Cu2ZrS3 in C2/m; DFT (r2SCAN); energy above the hull (EAH): 0.0 meV/atom; cohesion energy: 4.76 eV/atom; crystallographic density Dx: 4.62 g/cc
Sr3CoRhO6 in C2/c; r2SCAN+U; square root of the per-axis mean-square displacement (MSD) of Sr at 0 K: 0.038 Å; square root of the per-axis mean-square displacement (MSD) of Co at 0 K: 0.047 Å; square root of the per-axis mean-square displacement (MSD) of Rh at 0 K: 0.030 Å; square root of the per-axis mean-square displacement (MSD) of O at 0 K: 0.058 Å
LaPd4As3 in P4/mmm; DFT (r2SCAN); CIELAB lightness L*: 73; color coordinate a*: 6; b* value: 4; C*ab: 7
Pt5AlSi in P4/mmm; DFT (r2SCAN); (ρλ)_max (worst transport axis): 15.6 ×10⁻¹⁶ Ω m²
Ba3Pt7Au2 in R-3m; DFT (r2SCAN); imaginary part of the interband dielectric function at 0.5 eV: 34; imaginary part of the interband dielectric function at 0.75 eV: 19; imaginary part of the interband dielectric function at 1 eV: 22; imaginary part of the interband dielectric function at 1.25 eV: 23; imaginary part of the interband dielectric function at 1.5 eV: 31; imaginary part of the interband dielectric function at 2 eV: 24
CaMg5Sb4 in P-3m1; r2SCAN+rVV10 shifted to the HSE06 gap; calculated onset energy in excess of the band gap Eg: 1.24 eV; absorption threshold for vertical transitions at α = 10 μm⁻¹: 2.45 eV; direct optical absorption coefficient α at λ = 589 nm: 2.5 per μm; maximum theoretical PV efficiency for a 0.5-micrometer-thick absorber (direct absorption only): 6.4 %
Cu3AsSe4 in Pmm2; hybrid DFT (HSE06); density of states within about 0.4 eV of the Fermi energy: 0.332 states/eV per atom
MnFe5Co6 in Immm; DFT (r2SCAN); formation energy per atom: -0.23 eV/atom
Ba2NiWO6 (100) in Fm-3m, outermost layer half a plane of Ba, subsurface O; r2SCAN+U; occupied surface-state level above the bulk VBM: 0.18 eV; energy separation of unfilled surface states below the conduction-band bottom: 0.68 eV; half the trace of the surface stress tensor (tensile positive): 2.5 N/m
W2B3 in Imm2; DFT (r2SCAN); single-crystal elastic constant C11: 712 GPa; single-crystal elastic constant C12: 195 GPa; single-crystal elastic constant C13: 182 GPa; single-crystal elastic constant C22: 598 GPa; single-crystal elastic constant C23: 195 GPa; single-crystal elastic constant C33: 631 GPa
C5H5BrNO4Re in P-1, at 3 GPa; rVV10; maximum distance from Br to its first-shell neighbors: 1.896 Å; volume change: -11.58 %
Cs2HgSnTe4 in I-42m; DFT (PBEsol) (remark: doubtful); mean high-frequency relative permittivity: 8.136; direction-averaged n(0): 2.852
Na2CoGeO4 in Pmn21, at 600 K; r2SCAN+U; median speed of heat-carrying phonons along the highest-κ direction: 2.6 km/s; median lifetime of phonons carrying heat along the best-conducting direction: 5.4 ps
NdBr3 in Cmcm, at 300 K; r2SCAN+rVV10; third- to second-order force ratio F3/F2 in percent at classical thermal displacements: 18; Γ_4ph as a percentage of Γ_total for heat-carrying phonons: 8; Wigner coherence term as a percentage of total κL: 5
ScNiB3 in Cmcm; DFT (r2SCAN); crystallographic density Dx: 4.94 g/cc; energy relative to competing phases: 65 meV/atom; cohesion energy: 6.03 eV/atom; Fermi-level density of states: 0.19 per eV per atom
n = 3 Ruddlesden–Popper Sr4Ti3O10, Sr 3d5/2 core-level photoemission; hybrid DFT (HSE06); binding energy relative to the valence band maximum: 129.66 eV